Computed values

crystal & space group & system & theory & remark & result \\
\hline
Y8SiP3Te4 & R-3m & - & r2SCAN+rVV10 & - & resistivity times mean free path along worst axis 46.5 ×10⁻¹⁶ Ω m² \\
VRu$_3$ & Pm$\bar{3}$m & - & PBEsol & - & energy of formation -0.07 eV per atom \\
C$_{28}$H$_{28}$Cu$_2$I$_2$N$_6$S$_2$ & P$\bar{1}$ & - & r2SCAN+rVV10 & - & mean Bader basin volume (N) 15.8 Å³; mean Bader basin volume (H) 6.5 Å³; mean Bader basin volume (Cu) 13.4 Å³; mean Bader basin volume (C) 9.7 Å³; mean Bader basin volume (S) 24.6 Å³; mean Bader basin volume (I) 48.0 Å³ \\
Pt$_9$AgIn$_2$ & P4/mmm & - & r2SCAN & - & width of hyperbolic range 0.00 eV; mean interband ε2 from 800 to 2500 nm 47 \\
MgCr$_2$C & P$\bar{3}$m1 & - & r2SCAN & - & density 4.32 g/cm³; cohesive energy 3.99 eV/atom; states at Fermi level 0.048 per eV per atom \\
paraelectric SbSI & - & - & r2SCAN+rVV10 and r2SCAN & - & electron Frohlich coupling 1.93; electron polaron binding 29 meV; electron polaron mass 0.57 m_e; hole Frohlich coupling 2.65; hole polaron binding 41 meV; hole polaron mass 1.5 m_e \\
PtS & P42/m & W substituting for Pt (site 3 of 3), 1 in 16 & DSH & - & calculated gap between filled and empty levels 0.319 eV; net spin moment of the cell 4 μB; largest spin moment on one atom 2.588 μB \\
Cu$_2$WS$_4$ & P$\bar{4}$2m & temperature: 300 K & r2SCAN+rVV10 & - & cubic forces at classical thermal displacements percent of harmonic 17; four phonon percent of heat carrying phonons scattering 10; tunnelling percent of conductivity 2 \\
Sc$_2$V$_3$O$_8$ & P$\bar{1}$ & - & r2SCAN+U shifted to the HSE06 gap & - & calculated onset above band gap 0.04 eV; onset of direct absorption at 10 per μm 2.07 eV; efficiency of an ideal solar cell 0.5 μm thick by direct absorption 21.7 % \\
PrBO3 & Pnma & Cl on O's site, site 4c at 0.1 0.25 0.57 & HSE06 & 4f levels left out & transition level above valence band (+1/-1) 4.40 eV; transition level below conduction band (+1/-1) 1.94 eV \\
Sc$_4$Sb$_3$ & I$\bar{4}$3d & - & r2SCAN+rVV10 & - & energy of formation -1.04 eV per atom \\
Cd$_3$Hg$_2$SeTe$_4$ & R3m & biaxial ε$_∥$ = -2.4%, (10$\bar{1}$0) plane & PBEsol & - & lowest optical phonon at the zone centre (negative if imaginary) 14.78 cm⁻¹ \\
Cs$_2$CuF$_5$ & P4/mmm & - & HSE06 & - & calculated least direct gap 3.49 eV \\
monoclinic Y2O3 & C2/m & La on Y's site, site 4i at 0.14 0 0.49 & r2SCAN with HSE06 band edges & - & zero phonon line (electron capture at charge +1) 4.85 eV; relaxation energy (electron capture at charge +1) 1.14 eV; mean phonon energy (electron capture at charge +1) 55 meV; lower bound on the Huang Rhys factor (electron capture at charge +1) 20.6; classical barrier to nonradiative capture (electron capture at charge +1) 3.02 eV; emission peak if radiative (electron capture at charge +1) 3.71 eV \\
film of Ni$_3$Si on Si(111), with C segregation & - & - & r2SCAN & - & interface energy 0.81 J/m² \\
GdAg$_2$ & I4/mmm & - & AM05 & - & energy of formation -0.28 eV per atom \\